Calculated properties

the manganese cobalt gallium germanide Mn2Co2GaGe [Pmc21] was studied in r2SCAN, where its number of 3d electrons per manganese atom in filled states equals 5.7, its centre of gravity of the occupied Mn 3d states with respect to the Fermi energy equals -2.73 eV, its number of 3d electrons per cobalt atom in filled states equals 8.0, its centre of gravity of the occupied Co 3d states with respect to the Fermi energy equals -2.01 eV, its number of 4s electrons per gallium atom in filled states equals 1.3 and its centre of gravity of the occupied Ga 4s states with respect to the Fermi energy equals -7.52 eV. Within r²SCAN+rVV10, a-Ti-Ge-Hf-La-O (cation ratio Ti:Ge:Hf:La = 36:31:26:7) (remark: a learned potential made the glass) is found to have a harmonic heat capacity at 500 K of 0.509 J/g·K and a harmonic heat capacity at 600 K of 0.528 J/g·K. Within r2SCAN, TlY(CO3)2 [C2/c] is found to have a hole mass along an axis tilted 10° from [101] of 1.1 m_0, a hole effective mass along b of 2.5 m_0 and a hole mass along an axis tilted 3° from [10−1] of 15 m_0. Within r2SCAN, copper hydrogen selenite (Cu(HSeO3)2) [P21/c] is found to have an elastic stiffness constant C44 of 32.4 GPa, an elastic stiffness constant C55 of 14.8 GPa, an elastic stiffness constant C66 of 21.6 GPa, an elastic stiffness constant C15 of 14.5 GPa, an elastic stiffness constant C25 of 11.1 GPa and an elastic stiffness constant C35 of 8.4 GPa. Within r²SCAN+rVV10 and r²SCAN, Ag(NH3)Br [P21/m] is found to have a Frohlich constant for electrons of 2.49, an electron-polaron binding energy E_b of 44 meV, a polaron mass for electrons of 0.64 m_0, a hole–LO-phonon Fröhlich coupling α_h of 5.47, a hole polaron binding energy of 101 meV and a ⟨ħω_LO⟩ of 17 meV. Within HSE06+D3, TiSHBr [R3m] is found to have a density ρ of 4.278 g/cc, an average nearest-neighbor distance of 2.215 Å and a mean separation ⟨d⟩ between titanium and its 3 closest neighbors of 1.911 Å. Within r²SCAN+U, NiP2TeO8 [P-1] is found to have a d_NN(P–O) of 1.49 Å, a d_NN(Ni–O) of 1.93 Å and a d_NN(Te–O) of 1.96 Å. Within r2SCAN, the calcium manganese nitride CaMnN2 [Pnma] is found to have a formation energy per atom of -0.8 eV/atom. Within HSE06, the bismuth indium sulfide Bi3In5S12 [P-1] is found to have a formation energy per atom of -0.5 eV/atom. Se_Bi in rubidium gallium bismuth hydride RbGaBiH [P3m1] (1-in-9 replacement) was studied in PET-OMAD-S (machine-learned potential), where its substitution energy equals -0.9 eV. intermetallic NbPd3Zn2 [P4/mmm] was studied in r2SCAN, where its density of states within about 0.2 eV of the Fermi energy equals 0.376 states/eV per atom. Ca3(BO3)P [P63/mmc] (for T = 300 K) was studied in r2SCAN, where its frequency at which the normalised accumulated lattice thermal conductivity reaches 50% equals 81 cm-1 and its frequency at which the normalised accumulated lattice thermal conductivity reaches 90% equals 219 cm-1. intermetallic Y2Ir4GaSn3 [P-4m2] was studied in r2SCAN, where its total DOS at the Fermi energy calculated with SOC equals 0.56 per eV per atom. Within r²SCAN+rVV10, Bi2MnSe4 [C2/m] (at 300 K) is found to have a cubic anharmonic force as a percentage of the harmonic force at classical thermal displacements of 21, a four-phonon scattering as a percentage of all scattering of heat-carrying phonons of 9 and a wave-like tunneling share of κ_L in percent of 20. Al_In in ordered In0.25Ga0.75As0.5Sb0.5 [C2] (1-in-4 replacement) was studied in GW (G0W0@r²SCAN), where its theoretical widest gap in the density of states around E_F equals 0.920 eV and its theoretical energy gap between occupied and unoccupied states equals 0.920 eV. Within r2SCAN, intermetallic NiPdZn6 [P4/mmm] is found to have a real part of the relative permittivity at 633 nm of -2.4 and an ε_2 at 633 nm of 11. Within Meep, on r²SCAN+rVV10 with the gap of HSE06, the silver bismuth oxide AgBiO2 [P21/m] is found to have a metalens zone efficiency at 633 nm of 60.5 %. Fm-3m BaTe(100) on Pa-3 MgTe2(100) was studied in r²SCAN+rVV10, where its work of separation equals 0.461 J/m2, its shortest film–substrate distance equals 3.40 Å and its interfacial dipole energy equals -1.08 eV. Within r2SCAN, InGeF5 [Immm] (remark: elastically unstable) is found to have an elastic stiffness constant C44 of -1.4 GPa, an elastic stiffness constant C55 of 10.7 GPa and an elastic stiffness constant C66 of 8.9 GPa. Al2TiO5 [Pnnm] (at 20 GPa) was studied in HSE06, where its theoretical E_g (direct) equals 5.719 eV. Within r²SCAN+U, SrCa3Mn3TiO12 [Amm2] is found to have a conduction-band density-of-states effective mass of 1.2 m_0, an effective density of states in the conduction band at room temperature of 3.4e+19 per cm³, a separation between the lowest conduction band and the next one of the same spin of 0.03 eV, an effective mass of holes of 1.8 m_0, a DOS effective mass m*_DOS (holes) of 4.7 m_0 and a valence band effective density of states N_v at room temperature of 2.6e+20 per cm³. the gold gallium oxide AuGaO2 [R-3m] was studied in r2SCAN, where its rms vibrational amplitude of gold in the c direction at 298 K equals 0.067 Å, its √⟨u_⊥c²⟩ of Au at 298 K equals 0.080 Å, its rms vibrational amplitude of gallium in the c direction at 298 K equals 0.077 Å, its √⟨u_⊥c²⟩ of Ga at 298 K equals 0.061 Å, its rms vibrational amplitude of oxygen in the c direction at 298 K equals 0.072 Å and its √⟨u_⊥c²⟩ of O at 298 K equals 0.072 Å. Within evGW@r²SCAN, C2N2Se3 [Pnma] is found to have a theoretical E_g (direct) of 4.584 eV. Within PBEsol+DMFT, intermetallic CrPd6Au2 [C2/m] is found to have a maximum long-time d-shell magnetic moment in the paramagnetic phase of 4.223 μ_B and a maximum equal-time d-shell moment of 4.327 μ_B.